## RhIrZn6 in Pmm2, no. 25, 193Ir Mössbauer spectrum
r2SCAN results
δ(Ir) relative to metallic Ir: -0.42 mm/s

## TaP2NCl12 in C2/c
r2SCAN+rVV10 results
principal EFG component V_zz at the N site: 6.69 ×10²¹ V/m²
N quadrupolar asymmetry parameter η_Q: 0.17
absolute value of eQV_zz/h at the nitrogen nucleus: 3.31 MHz
max. NQR freq. (N): 2.62 MHz

## HfN on GaN(10-10)
r2SCAN results
specific interfacial energy: 0.18 J/m2

## MgNb2O6 in P2_1/c, no. 14
r2SCAN results
energy above the convex hull: 81 meV per atom
cohesion energy: 6.43 eV per atom
mass density: 4.72 g/cm³
experimental value: MgNb2O6 (magnocolumbite, Pbcn): density = 4.99 g/cm³

## Sr2Cu5Al5 in Pmmm
r2SCAN results
imaginary part of the dielectric constant due to interband transitions at 3 eV: 11
imaginary part of the dielectric constant due to interband transitions at 5 eV: 6.5

## Zr2TiGeO8 in Imm2, no. 44, (010)-oriented surface, t_film = 9.9 Å
r2SCAN results
E_vac − E_VBM: 7.40 eV

## ZnPd2AuO6 in Cmmm, no. 65
r2SCAN results
electron occupation of the 2p subshell per oxygen atom: 4.9
oxygen 2p band centre (filled states only, Fermi level at zero): -4.74 eV

## Zr6CoSb2 in P-62m, no. 189
r2SCAN results
Fermi-level DOS projected onto Zr 4d orbitals (per eV per Zr atom): 0.75
Fermi-level DOS projected onto Co 3d orbitals (per eV per Co atom): 0.68
Fermi-level DOS projected onto Sb 5s orbitals (per eV per Sb atom): 0.005
Fermi-level DOS projected onto Sb 5p orbitals (per eV per Sb atom): 0.056

## Sr2Au3Al in Fmmm, no. 69
r2SCAN results
mean atoms-in-molecules (AIM) charge on Sr: 1.43 e
mean atoms-in-molecules (AIM) charge on Au: -1.36 e
mean atoms-in-molecules (AIM) charge on Al: 1.21 e

## Lu3GeS2 in Immm, no. 71
r2SCAN results
heat of formation: -1.80 eV per atom

## SiBiP in Pc, no. 7
r2SCAN+rVV10 results
imaginary part of the dielectric constant due to interband transitions at 0.5 eV: 1.6
imaginary part of the dielectric constant due to interband transitions at 0.75 eV: 0.99
imaginary part of the dielectric constant due to interband transitions at 1 eV: 1.3
imaginary part of the dielectric constant due to interband transitions at 1.25 eV: 1.2
imaginary part of the dielectric constant due to interband transitions at 1.5 eV: 1.8
imaginary part of the dielectric constant due to interband transitions at 2 eV: 4.3

## CaMgIr in Pnma, no. 62
r2SCAN results
σ_abs/V for a small spherical nanoparticle in water at λ = 400–700 nm: 18 μm²/μm³
σ_abs/V for a small spherical nanoparticle in water at λ = 700–1350 nm: 6.0 μm²/μm³

## Gd3MnAlS7 in P63
r2SCAN and HSE06 results
high-frequency dielectric constant: 6.36
phonon contribution to the static permittivity: 10.1
n: 2.52
refractive index anisotropy (Δn): 0.019
normal-incidence reflectance below the band gap: 0.187
electronic polarizability α_e: 38.9 Å³ per formula unit

## amorphous K-doped SiO2 (22 cation % K)
r2SCAN+rVV10 results
remark: a learned potential made the glass
ρ: 2.245 g/cm³
elastic modulus: 45.000 GPa
mean coordination of the cations: 4.514
average bond length: 2.011 Å
E_form: -2.887 eV per atom

## TiNBr in R-3m, no. 166, keeping the ZrNBr lattice
DSH results
calculated lowest direct bandgap: 2.858 eV

## Rb6Si2O7 in P2_1/c, no. 14
r2SCAN results
energy above the convex hull: 0.0 meV per atom
cohesion energy: 4.57 eV per atom
mass density: 3.95 g/cm³

## Sc6Rh7Al16 in Fm-3m
r2SCAN results
ε_1 at 633 nm: 1.1
ε″(633 nm): 13

## SrMgC2O6 in R-3, no. 148, -1% biaxial strain parallel to (0001)
r2SCAN results
static k value: 8.6

## ordered Al0.4In0.2Ga0.4As in Cm, no. 8, -1.2% biaxial strain parallel to (010)
PET-OMAD-S+D3(BJ) (machine-learned potential) results
min. optical phonon freq. at Γ (imag. as negative): 44.56 1/cm

## EuYbInS4 in Pnma, no. 62
r2SCAN+rVV10 results
volume magnetization μ_0M: 0.38 T
DOS spin polarization at E_F: 100 %

## ordered InAs0.5P0.5 in I-42d, no. 122, positive charge carriers (holes)
HSE06+SOC results
maximum S²σ/τ at 300 K for abs(S) ≥ 100 μV/K: 7.0 ×10¹⁰ W/(m K² s)
maximum S²σ/τ at 600 K for abs(S) ≥ 100 μV/K: 33 ×10¹⁰ W/(m K² s)

## ScNi2(110) (Fd-3m) on KAs(001) (P2_12_12_1)
r2SCAN+rVV10 results
closest atomic contact across the interface: 2.32 Å
interface dipole: 2.57 eV

## Ba2BiPaS6 in C2/m, no. 12
r2SCAN+rVV10 results
m_e* (19° from [001]): 6.5 m_0
effective electron mass at 19° to the a* axis: 9.3 m_0
effective electron mass in the b direction: 12 m_0

## La5CuBi3 in P6_3/mcm, no. 193
r2SCAN+rVV10 results
principal EFG component V_zz at the Cu site: -1.13 ×10²¹ V/m²
Cu quadrupolar asymmetry parameter η_Q: 0.00
absolute value of eQV_zz/h at the copper nucleus: 6.01 MHz
max. NQR freq. (Cu): 3.00 MHz
principal EFG component V_zz at the Bi site: 10.1 ×10²¹ V/m²
Bi quadrupolar asymmetry parameter η_Q: 0.96

## KCaBeBr5 in C2/c
r2SCAN+rVV10 results
energy above the convex hull: 34 meV per atom
cohesion energy: 3.57 eV per atom
mass density: 3.26 g/cm³

## Ru2NiAl3 in P-3m1, +4.5% biaxial strain in the (0001) plane
vdW-DF3-opt2 results
atomic volume: 13.8 Å³ per atom

## Sr2VO(AsO4)2 in Cc, no. 9, (10-1)-oriented surface, 2 O termination above 2 O and Sr2VOAs2, from the bulk band edges
HSE06 results
E_vac − E_VBM: 6.89 eV

## Cd2FeHgTe4 in Pmm2, no. 25, under uniaxial strain of +1.5% in the [010] direction
PBEsol results
largest on-site spin moment: 3.073 μB
energy difference ΔE with respect to the unstrained lattice: 0.948 meV per atom
axial stress under uniaxial loading (tensile positive): 0.629 GPa

## LiSrBO3 in P2_1/c, no. 14
r2SCAN0 results
calculated direct band gap: 7.66 eV

## Be2B in I4/mcm
r2SCAN results
heat of formation: 0.18 eV per atom
experimental value: Be2B (Fm-3m): formation enthalpy = -16.7 kcal/mol (298 K)

## Mo3Au2 in I4/mmm, on the lattice of Ta3Au2
HSE06 results
calculated band gap: 0.00 eV

## Bi2O2S in P-3m1, no. 164
HSE06+SOC results
Seebeck coefficient at zero doping and T = 900 K: -414 uV/K